DFT results

Sr3La3MgTe8 (R-3m) by r²SCAN+rVV10 -> unscreened plasma energy of the conduction electrons 2.02 eV, energy of the lowest plasmon mode 0.76 eV, transparency window width above the plasmon energy 0.73 eV, fraction of incident sunlight absorbed by an opaque specimen 78 %, visible light transmittance of a 10 nm film 81 %, hyperbolic bandwidth 0.00 eV